First-principles data

crystal, space group, theory, remark, result
ZrTi3Ta4Si4, Amm2, DFT (PBEsol), doubtful: it relaxed to a cell whose proportions differ from the given one's by over 8%, conventional cell volume 399.1 Å³; number of formula units Z 2
rhombohedral ZnSiN₂, "R3m, rhombohedral", DFT (PBE), -, conventional cell volume (hexagonal axes) 129.4 Å³; number of atoms in the cell 12
cubic IrRe₃, "Pm3̄m, cubic", PET-OMat-S (machine-learned potential), -, conventional cell volume (Z = 1) 59.42 Å³
tetragonal CeRhHg₂In₃, "P4̄m2, tetragonal", MACE-MPA-0 (machine-learned potential), -, conventional cell volume 168.8 Å³; number of formula units Z 1; volume per atom 24.12 Å³
In4AlGaN6, Pm, GFN1-xTB (tight binding), -, conventional cell volume 186.4 Å³; number of atoms in the cell 12
SrAg2O2, P41212, r2SCAN meta-GGA, -, conventional cell volume (20 atoms) 370.6 Å³; volume per atom 18.53 Å³
monoclinic Rb₃Cu₂InF₉, "C2/m, monoclinic", r2SCAN meta-GGA, -, conventional cell volume (30 atoms) 455.4 Å³
monoclinic SrMgI₄, "P2/m, monoclinic", HSE06+D3, -, conventional cell volume 224.3 Å³; number of atoms in the cell 6
hexagonal BaZrSe₃, -, DFT (PBE), -, conventional cell volume 289.9 Å³; number of atoms in the cell 10; volume per atom 28.99 Å³
rhombohedral Ba₂NiZn, "R3m, rhombohedral", HSE06 hybrid DFT, -, conventional cell volume (hexagonal axes) 437.0 Å³; number of atoms in the cell 12
orthorhombic InB₃Sb₂As₂, "Amm2, orthorhombic", r2SCAN meta-GGA, -, conventional cell volume (16 atoms) 311.9 Å³
tetragonal HfPt₂Ni, "P4/mmm, tetragonal", MACE-MPA-0 (machine-learned potential), -, conventional cell volume 61.02 Å³; number of formula units Z 1; volume per atom 15.25 Å³
rhombohedral HgTaS₂, "R3̄m, rhombohedral", r2SCAN+rVV10, -, conventional cell volume (hexagonal axes) 256.9 Å³; number of atoms in the cell 12
orthorhombic Na₂Ni₂Pd₃S₆, "Immm, orthorhombic", r2SCAN+rVV10, -, conventional cell volume (26 atoms) 450.1 Å³; volume per atom 17.31 Å³
rhombohedral V₂W₂O₁₁, "R3̄m, rhombohedral", r2SCAN+D3(BJ), -, "conventional cell volume (hexagonal axes, Z = 3) 621.5 Å³"
Pb2SeTe, Cm, DFT-LDA, -, conventional cell volume 233.4 Å³; number of formula units Z 2; volume per atom 29.17 Å³
SrCaMgIn7, P-4m2, r2SCAN meta-GGA, -, conventional cell volume 560.3 Å³; number of formula units Z 2; volume per atom 28.02 Å³
Co3Pt7, C2/m, EAM (force field), -, conventional cell volume 274.8 Å³; number of formula units Z 2
triclinic Al₅InAs₂P₄, "P1, triclinic", MACE-MPA-0+D3(BJ) (machine-learned potential), -, conventional cell volume 261.5 Å³; number of atoms in the cell 12; volume per atom 21.79 Å³
orthorhombic ZnPd₂PtO₆, "Cmmm, orthorhombic", r2SCAN meta-GGA, -, conventional cell volume 221.4 Å³; number of atoms in the cell 20
V3O5F, C2/m, r2SCAN+U, -, conventional cell volume 366.1 Å³; number of formula units Z 4; volume per atom 10.17 Å³
hexagonal CaZrIr₆Si₄, "P6/mmm, hexagonal", DFT (PBEsol), -, conventional cell volume (12 atoms) 189.2 Å³
rhombohedral RbZn₃ScS₅, "R3m, rhombohedral", HSEsol, -, conventional cell volume (hexagonal axes) 632.4 Å³; number of formula units Z 3
monoclinic Sr₂PaCmO₆, "P2₁/c, monoclinic", r2SCAN meta-GGA, -, conventional cell volume (20 atoms) 322.2 Å³